| formula | space group | method | result |
|---|---|---|---|
| AlCoFrF₆ | Imma, No. 74 | r2SCAN+U | zz component of the Al electric-field-gradient tensor in its principal axis system 1.42 ×10²¹ V/m²; EFG asymmetry parameter η at the Al site 0.08; magnitude of C_Q(Al) 5.04 MHz; highest pure quadrupole resonance frequency of aluminum 1.51 MHz |
| Ni₂MgO₄ | Pbcm, No. 57 | HSE06 hybrid DFT | calculated electronic band gap 1.4 eV |